Simulation summary

| formula | symmetry | theory | unit-cell volume (20 atoms) [Å³] |
|---|---|---|---|
| Y4Se3S3 | Pmc21, orthorhombic | PET-OMat-S (machine-learned potential) | 467.2 |